Calculations on Ag2ZnSiS2Te2 in C2 with vdW-DF-C09 yield a unit cell volume (Z = 2) of 384.6 Å³ and a volume per atom of 24.04 Å³.

Calculations on TiPb2C3 in P3m1 with GGA-PBEsol yield a unit cell volume (6 atoms) of 96.45 Å³ and a volume per atom of 16.07 Å³.

Calculations on ordered Zn0.5Cd0.5Te in P3m1 with PET-OMat-S (machine-learned potential) yield a unit cell volume (16 atoms) of 526.6 Å³.

With PET-OMat-S (machine-learned potential), we obtain for CoPtAl2 in P4/mmm a unit cell volume of 52.92 Å³ and a number of formula units Z of 1.